Simulation summary

| formula | symmetry | functional | energy of formation [eV per atom] | measured |
|---|---|---|---|---|
| BiH3La2 | I4/mcm, tetragonal | r²SCANh | -0.89 | - |
| Li2S3Sn2 | R-3m, rhombohedral | HSE06 | -0.79 | - |
| As2Li2O12Pd3 | P-1, triclinic | r²SCAN | -1.09 | - |
| Ge5Sn3 | P-43m, cubic | PET-OMAD-S (machine-learned potential) | 0.04 | - |
| AgCs2F6Hg | I4/mmm, tetragonal | r²SCAN | -2.14 | - |
| C15 Al2Ca | - | LAK | -0.34 | formation enthalpy = -100 kJ/mol, or -0.346 eV/atom |
| Ca2Ni2Y | R-3, rhombohedral | r²SCAN | -0.13 | - |
| F6ScTl3 | P2_1/c, monoclinic | r²SCAN | -2.87 | - |
| LaAl2Ge2 | P-3m1 | PET-OMat-S (machine-learned potential) | -0.49 | - |
| Cu2MnZn | P4/mmm, tetragonal | r²SCAN | -0.07 | - |
| ScPd2Ge | Pnma | r²SCAN | -0.85 | - |
| tetragonal AuBr3Cs perovskite | - | HSEsol | -0.98 | - |